First-principles data

According to r2SCAN+U+rVV10, α-V2CoO6 (C2/m) has a total magnetic moment of 0.00 μB/formula unit.